crystal	space group	method	result
Cs2InCl5	I4mm, No. 107	PET-OMat-S+D3(BJ) (machine-learned potential)	unit cell volume (16 atoms) 579.1 Å³; volume per atom 36.19 Å³
La3AuN	Pnma, No. 62	r²SCAN	unit cell volume (20 atoms) 514.0 Å³
hcp Ta	P63/mmc	GGA-PBEsol	unit cell volume (2 atoms) 36.12 Å³; volume per atom 18.06 Å³
Ag3AlB8	P6/mmm, No. 191	GGA-PBEsol	unit cell volume 117.3 Å³; number of atoms in the cell 12; volume per atom 9.773 Å³
Mg2Zn2S3Se	P3m1, No. 156	GGA-PBEsol	unit cell volume 172.6 Å³; number of atoms in the cell 8
geikielite (MgTiO3)	-	r²SCAN	unit cell volume (hexagonal axes) 306.8 Å³; number of formula units Z 6
rock-salt TiN	Fm-3m	MACE-MPA-0 (machine-learned potential)	unit cell volume (Z = 4) 76.22 Å³
Ir2BeSi	Fm-3m	r²SCAN	unit cell volume 189.4 Å³; number of formula units Z 4
TaNbO4	Cmmm, No. 65	SevenNet-l3i5 (machine-learned potential)	unit cell volume (12 atoms) 146.2 Å³
InAl2GaAs2Bi2	Cm, No. 8	r²SCAN	unit cell volume (16 atoms) 456.7 Å³
Ni2Rh2Pd	Immm, No. 71	GGA-PBEsol	unit cell volume (Z = 2) 125.7 Å³
SiO2	P6222, No. 180	GGA-PBEsol	unit cell volume 124.5 Å³; number of atoms in the cell 9